DFT results

Compound	Symmetry	System	expt.	Functional	Bulk modulus K [GPa]
FeCo2Ge4	C2/m	-	-	r²SCAN	125
TlAlPAs	P-4m2	-	-	GGA-PBEsol	63
Sc3Se2S2	C2/m	-	-	r²SCAN	67
MgBeSi2P4	I-4	-	-	r²SCAN	88
Ti3AlC4	Pm-3m	-	-	r²SCAN	246
MgAgAu2Zn2	P-3m1	-	-	r²SCAN	104
V2Cr2C3	C2/m	-	-	r²SCAN	200
Ca2Pt4Al3Si	P-4m2	-	-	r²SCAN	124
V3Ni12Al	P-6m2	-	-	r²SCAN	228
KAg3Mn(CN)6	P312	-	-	r²SCAN	27
GeSeS	Pc	1/1 SL	-	MACE-MPA-0+D3(BJ) (machine-learned potential)	18
lead monoxide	I4/m	-	PbO (phase not stated): bulk modulus 23.1 GPa	r2SCAN+rVV10	21
Y11Ni4In9	Cmmm	-	-	r²SCAN	70
HgSnCl6	R-3	-	-	LDA	37
AgCuIn	I4mm	-	-	GGA-PBEsol	103
VCrFe	P4/nmm	-	-	r²SCAN	132
Cd2Hg2SSe3	P3m1	-	-	GGA-PBEsol	53
CdIn4As4Te	I-4	-	-	r2SCAN+rVV10	55
Sr4Nb2O9	P63/m	-	-	r²SCAN	94
KSbO2	C2/c	-	-	r²SCAN	31
Sc2Hf2Co3	R-3m	-	-	r²SCAN	105
Sc3Ni2Ga9	Immm	-	-	r²SCAN	98
Li3Cu	Fm-3m	-	-	GGA-PBEsol	28
Sc7Cl12	R3	-	-	r²SCAN	33